[r2SCAN+U+rVV10] monoclinic Bi₂MnAlO₆ (Pc, no. 7): average volume per atom = 11.7 Å³/atom
[HSE06+D3(BJ)] trigonal BaSrZnAs₂ (P3m1, no. 156): calculated bandgap energy = 0.00 eV
[DFT-r2SCAN] orthorhombic cesium hydroxide (Pnma, no. 62): net magnetic moment μ = 0.00 Bohr magnetons per atom
[DFT-PBE] rocksalt yttrium nitride (Fm-3m, no. 225): formation enthalpy = -1.70 eV atom⁻¹; vs experiment: formation enthalpy -301 kJ/mol (298 K)